crystal	space group	functional	result
Al₃Au₂PdZr₃	P6̄2m	DFT (r2SCAN)	unit cell volume 164.0 Å³; number of atoms in the cell 9
InScY₂N₄	P4mm	DFT-PBEsol	unit cell volume 105.5 Å³; number of formula units Z 1
CdCaNaSb	F4̄3m	PBEsol+D3(BJ)	unit cell volume 394.2 Å³; number of atoms in the cell 16
GaAlHgTe₂Se₂	P1	PET-OMAD-S (machine-learned potential)	unit cell volume (Z = 1) 199.4 Å³; volume per atom 28.48 Å³
MgLaPtIn3	Pmma	DFT-PBEsol	unit cell volume (Z = 2) 271.1 Å³; volume per atom 22.59 Å³
TaK₂SbO₆	Fm3̄m	DFT-PBEsol	unit cell volume 504.3 Å³; number of atoms in the cell 40
KB₃O₅	P2₁/c	rev-vdW-DF2	unit cell volume (108 atoms) 1301 Å³
InTlP₂Se₆	P1̄	DFT (r2SCAN)	unit cell volume 564.6 Å³; number of atoms in the cell 20